* GaInNi<sub>4</sub>Mn<sub>2</sub> [#166]: vdW-DF-cx (remark: another spin order may be lower) magnetic moment 8.05 μB/formula unit
* PCl3 [R-3]: r2SCAN+D4 magnetic moment 0.00 μB/formula unit
* Cu<sub>18</sub>ScSr<sub>17</sub>P<sub>18</sub> [#164]: r²SCAN (remark: the magnetic order is undecided) magnetic moment 0.28 μB/formula unit
* ErGeNbO<sub>6</sub> [#149]: r²SCAN (remark: 4f moments left out) magnetic moment 0.00 μB/formula unit
* LuMgPd [P-62m]: r²SCAN magnetic moment 0.00 μB/formula unit
* YAuGe [P63mc]: GGA-PBEsol magnetic moment 0.00 μB/formula unit
* Fe<sub>4</sub>Cs<sub>6</sub>O<sub>9</sub> [#1]: r2SCAN+rVV10 magnetic moment 0.00 μB/formula unit
* rhombohedral Rb15Ag8Tb8CuCl48 [No. 160]: r²SCAN (remark: 4f moments left out) magnetic moment 0.00 μB/formula unit
* Al<sub>2</sub>SbP [#122]: r2SCAN+rVV10 magnetic moment 0.00 μB/formula unit
* RuLi<sub>4</sub>O<sub>5</sub> [#87]: r²SCAN magnetic moment 0.00 μB/formula unit
* Ba3Ru2O9 [C2/c]: r2SCAN+U magnetic moment 0.00 μB/formula unit
* B2 InPd: LDA magnetic moment 0.00 μB/formula unit
* rhombohedral titanium tantalum tungsten boride (TiTaWB6) [R3m]: r²SCAN magnetic moment 0.00 μB/formula unit
* Fe<sub>7</sub>Mn<sub>2</sub>Ca<sub>4</sub>O<sub>17</sub> [#1]: r²SCAN (remark: another spin order may be lower) magnetic moment 15.93 μB/formula unit
* AlNiPt<sub>2</sub>Co<sub>2</sub> [#99]: LDA+SOC (remark: another spin order may be lower) magnetic moment 3.01 μB/formula unit
* ZnThAsN [#129]: r2SCAN+D4 magnetic moment 0.00 μB/formula unit
* SiNBr [#29]: r²SCAN magnetic moment 0.00 μB/formula unit
* GeV<sub>3</sub>OS<sub>4</sub> [#2]: r2SCAN+rVV10 magnetic moment 1.50 μB/formula unit
* Tl<sub>6</sub>SrBa [#187]: r²SCAN magnetic moment 0.00 μB/formula unit
* BiLaTe [#129]: r²SCAN magnetic moment 0.00 μB/formula unit
* Ba2FeUO6 [Fm-3m]: r2SCAN+U magnetic moment 6.0 μB/formula unit
* Cs<sub>2</sub>NiO<sub>4</sub> [#12]: r2SCAN+U magnetic moment 0.00 μB/formula unit
* Al<sub>3</sub>Mn<sub>4</sub>Mo<sub>2</sub>C<sub>3</sub> [#63]: r²SCAN magnetic moment 0.00 μB/formula unit
* Al<sub>10</sub>Ir<sub>2</sub>Ca [#63]: r²SCAN magnetic moment 0.00 μB/formula unit